Calculated properties

CsCu₂NbTe₄ in Pna2₁, no. 33
functional: r2SCAN+rVV10
44 component of the elastic stiffness tensor in Voigt notation: 17.5 GPa
55 component of the elastic stiffness tensor in Voigt notation: 15.2 GPa
66 component of the elastic stiffness tensor in Voigt notation: 4.8 GPa

TiCo₂Ga₅ in I4/mmm, no. 139
functional: DFT-r2SCAN
11 component of the elastic stiffness tensor in Voigt notation: 226 GPa
12 component of the elastic stiffness tensor in Voigt notation: 75.0 GPa
13 component of the elastic stiffness tensor in Voigt notation: 95.9 GPa
33 component of the elastic stiffness tensor in Voigt notation: 214 GPa
44 component of the elastic stiffness tensor in Voigt notation: 80.2 GPa
66 component of the elastic stiffness tensor in Voigt notation: 91.8 GPa

RbPbInCl₆ in P3̄1c, no. 163
functional: r2SCAN+rVV10
11 component of the elastic stiffness tensor in Voigt notation: 32.6 GPa
12 component of the elastic stiffness tensor in Voigt notation: 25.2 GPa
13 component of the elastic stiffness tensor in Voigt notation: 12.5 GPa
33 component of the elastic stiffness tensor in Voigt notation: 12.1 GPa
44 component of the elastic stiffness tensor in Voigt notation: 8.4 GPa
15 component of the elastic stiffness tensor in Voigt notation: 3.6 GPa

Sc3Se2S2 in C2/m
functional: DFT-r2SCAN
46 component of the elastic stiffness tensor in Voigt notation: -2.9 GPa

Ba₃CrO₆ in Cmc2₁, no. 36
functional: DFT-r2SCAN
44 component of the elastic stiffness tensor in Voigt notation: 12.5 GPa
55 component of the elastic stiffness tensor in Voigt notation: 15.7 GPa
66 component of the elastic stiffness tensor in Voigt notation: 14.0 GPa

C₈H₁₂MnN₁₀O₂ in Cc, no. 9
functional: r2SCAN+rVV10
44 component of the elastic stiffness tensor in Voigt notation: 14.9 GPa
55 component of the elastic stiffness tensor in Voigt notation: 4.4 GPa
66 component of the elastic stiffness tensor in Voigt notation: 12.4 GPa
15 component of the elastic stiffness tensor in Voigt notation: 1.7 GPa
25 component of the elastic stiffness tensor in Voigt notation: 4.0 GPa
35 component of the elastic stiffness tensor in Voigt notation: 4.4 GPa

MgMo₃S₄ in P1̄, no. 2
functional: DFT-r2SCAN
11 component of the elastic stiffness tensor in Voigt notation: 190 GPa
12 component of the elastic stiffness tensor in Voigt notation: 41.6 GPa
13 component of the elastic stiffness tensor in Voigt notation: 59.5 GPa
22 component of the elastic stiffness tensor in Voigt notation: 166 GPa
23 component of the elastic stiffness tensor in Voigt notation: 39.2 GPa
33 component of the elastic stiffness tensor in Voigt notation: 213 GPa

Hg₂Ge₂AsP₃ in C2, no. 5
functional: DFT-r2SCAN
11 component of the elastic stiffness tensor in Voigt notation: 120 GPa
12 component of the elastic stiffness tensor in Voigt notation: 54.3 GPa
13 component of the elastic stiffness tensor in Voigt notation: 36.7 GPa
22 component of the elastic stiffness tensor in Voigt notation: 105 GPa
23 component of the elastic stiffness tensor in Voigt notation: 52.9 GPa
33 component of the elastic stiffness tensor in Voigt notation: 124 GPa